First-principles data

zinc blende BeS (F-43m, #216) / r2SCAN meta-GGA / thermal-expansion term (dE_g/dT)_TE at 300 K 0.04 meV/K / zero-point lattice expansion (ZPLE) contribution to the band gap ZPR 22 meV / thermal expansion contribution to the band gap renormalization at 300 K (including zero-point expansion) 27 meV
ordered ZnGe0.5Si0.5P2 (I-4, #82) / r2SCAN meta-GGA / electron-phonon contribution to the band gap temperature coefficient at 300 K (fixed lattice) -0.27 meV/K / explicit (electron-phonon) part of the zero-point shift of Eg -70 meV / vibrational correction to the static bandgap at 300 K without lattice expansion -120 meV